Compound & Symmetry & Method & Remark & Result \\
\hline
CdB$_2$O$_4$ & Aea2 & r2SCANh & - & unit cell volume 296.8 Å³; number of formula units Z 4 \\
L12 FePd3 & Pm-3m & PET-OMat-S (machine-learned potential) & - & unit cell volume 58.76 Å³; number of formula units Z 1; volume per atom 14.69 Å³ \\
CaRhIrSn$_2$ & P4/nmm & MACE-MPA-0 (machine-learned potential) & - & unit cell volume (10 atoms) 220.5 Å³ \\
Cu$_2$CdSnSe$_2$Te$_2$ & Fmm2 & HSE12s & - & unit cell volume (32 atoms) 886.9 Å³; volume per atom 27.72 Å³ \\
KHS & P2$_1$/m & r2SCAN+rVV10 & - & unit cell volume 134.5 Å³; number of formula units Z 2; volume per atom 22.41 Å³ \\
Li$_4$Ti$_2$V$_3$O$_{10}$ & P$\bar{1}$ & r2SCAN+U & - & unit cell volume 360.2 Å³; number of atoms in the cell 38; volume per atom 9.480 Å³ \\
Ba$_2$BeAs$_2$ & Ibam & DFT-r2SCAN & - & unit cell volume (20 atoms) 577.2 Å³ \\
W$_3$ZrSi$_5$ & Cm & DFT (LDA) & - & unit cell volume 262.9 Å³; number of formula units Z 2; volume per atom 14.60 Å³ \\
WFePt$_2$ & I4/mmm & MACE-MPA-0 (machine-learned potential) & - & unit cell volume 116.9 Å³; number of atoms in the cell 8 \\
MnSe2 & Pa-3 & DFT-PBEsol & - & unit cell volume (12 atoms) 195.1 Å³ \\
LiCeMn4 & F222 & DFT-r2SCAN & - & unit cell volume (Z = 4) 464.6 Å³ \\
ScRuFe2O6 & R3 & PET-OMat-S (machine-learned potential) & - & unit cell volume (hexagonal axes) 330.6 Å³; number of formula units Z 3; volume per atom 11.02 Å³ \\
Sn4SeSTe2 & P4/mmm, No. 123 & r2SCAN+rVV10 & - & unit cell volume 230.4 Å³; number of formula units Z 1 \\
SrAg$_5$In$_7$ & Imm2 & r2SCAN+rVV10 & - & unit cell volume (26 atoms) 566.3 Å³ \\
ZnHfN$_2$ & Fdd2 & DFT-HSE06 & - & unit cell volume 432.2 Å³; number of atoms in the cell 32; volume per atom 13.50 Å³ \\
VN & Fm-3m & DFT-PBE & - & unit cell volume 69.88 Å³; number of atoms in the cell 8; volume per atom 8.735 Å³ \\
Ca$_2$IrInO$_6$ & C2/m & DFT-r2SCAN & - & unit cell volume 250.0 Å³; number of atoms in the cell 20 \\
Ag$_3$B$_2$ & P$\bar{3}$ & DFT-r2SCAN & - & unit cell volume (80 atoms) 1058 Å³ \\
CuP$_2$MoSe$_6$ & C2/m & r2SCAN+rVV10 & - & unit cell volume (Z = 4) 866.2 Å³; volume per atom 21.66 Å³ \\
Ni$_2$Ga$_3$ & P$\bar{3}$m1 & DFT-PBE & - & unit cell volume (5 atoms) 70.79 Å³ \\
Sn$_2$Si$_6$C$_7$Ge & P3m1 & DFT-PBEsol & - & unit cell volume (Z = 1) 203.3 Å³ \\
Ti$_4$Al & Imma & DFT-r2SCAN & - & unit cell volume 337.2 Å³; number of atoms in the cell 20 \\
LiFeBr$_2$I$_2$ & C2 & SevenNet-0 (machine-learned potential) & - & unit cell volume 447.5 Å³; number of atoms in the cell 12; volume per atom 37.29 Å³ \\
alpha-BiFeO$_3$ & - & rSCAN & not the ground state & unit cell volume (hexagonal axes, Z = 6) 377.7 Å³ \\